CaFS2Sn (space group P4/nmm, No. 129) was studied in r²SCAN+rVV10, where its average vibrational frequency of the calcium atoms equals 209 1/cm, its average vibrational frequency of the tin atoms equals 114 1/cm, its average vibrational frequency of the sulfur atoms equals 197 1/cm and its average vibrational frequency of the fluorine atoms equals 290 1/cm.

glassy 85Ta2O5-15La2O3 (mol%) was studied in r²SCAN+rVV10 (remark: a learned potential made the glass; this method failed its lab check; its conductivities tend to be low), where its κ_AF at 300 K equals 0.643 W/mK and its thermal diffusivity a (T = 300 K) equals 0.298 mm²/s.

Within r²SCAN+rVV10, VB2 (vanadium diboride) (space group R-3m, No. 166) is found to have an E_f of -0.4 eV/atom. In experiments on VB2 (hexagonal, P6/mmm), the formation enthalpy is -203.9 kJ/mol, or -0.7044 eV/atom.

PtAuGe3 (space group C2/m) was studied in r²SCAN, where its R(450 nm) equals 58 %, its R(550 nm) equals 60 %, its R(633 nm) equals 61 % and its R(650 nm) equals 61 %.

Within r²SCAN, FMgSbSr (space group P4/nmm, No. 129) is found to have a mean atoms-in-molecules (AIM) basin volume for Sr of 18.9 Å^3, a mean atoms-in-molecules (AIM) basin volume for Mg of 7.1 Å^3, a mean atoms-in-molecules (AIM) basin volume for Sb of 53.1 Å^3 and a mean atoms-in-molecules (AIM) basin volume for F of 15.1 Å^3.

Within SevenNet-l3i5 (machine-learned potential), CdNi2Sc (space group Fm-3m, No. 225) is found to have a volume of 15 Å³ per atom.

Within r²SCAN+rVV10 and r²SCAN, K2ZnBr4 (potassium tetrabromozincate) (space group P2_1, No. 4) is found to have a maximum longitudinal piezoelectric stress coefficient of 0.41 C m⁻², a max. longitudinal piezo coefficient d of 22.4 pC/N, a longitudinal g_max of 256 mV m/N, a max. e31,f (clamped film) of 0.31 C m⁻² and a largest energy harvesting figure of merit e_31,f²/ε of 1.2 GPa.

CrCsS4U (space group P-1, No. 2) was studied in r²SCAN+rVV10, where its energy above hull (E_hull) equals 107 meV/atom, its cohesive energy equals 4.69 eV/atom, its density equals 4.80 g/cm^3 and its heat of formation with spin-orbit effects included equals -1.424 eV/atom.

IrPd2Ga8 (space group C2/m) was studied in r²SCAN, where its Pd-site V_zz equals -1.07 ×10²¹ V/m², its Pd NQCC (absolute value) equals 17.1 MHz and its highest Pd NQR frequency equals 5.13 MHz.

Within r²SCAN+DMFT at 600 K with a fixed double counting, paramagnetic, MnRh3Al4 (space group Im-3m) (double counting: fixed, bands: r2scan, kelvin: 600) is found to have a DMFT gap in the paramagnetic phase of 0.0 eV, a largest PM-state long-lived site magnetic moment along one axis calculated with DMFT of 1.09 μB and a maximum DMFT instantaneous local moment √⟨m_z²⟩ of 2.08 μB.

Within r²SCAN, Pd2ScSi (space group Pnma, No. 62) is found to have a calculated bandgap energy of 0.0 eV.

Within DD-RSH-CAM, a fluorine-on-tellurium substitution (F_{Te}) in In2Te3 (diindium tritelluride) (space group I4_1md, No. 109) (at (0, 0.24, 0.23) on the 8b Wyckoff position) is found to have a (−/+) CTL above the VBM of 1.20 eV and a (−/+) CTL below the CBM of 1.11 eV.